{"formula": "Pm-3m Sr3BiN(110) on P21/m ZrSe3(001)", "xc": "r²SCAN+rVV10 with HSE06 band edges", "band offset CBM(Sr3BiN) − CBM(ZrSe3) [eV]": 0.376}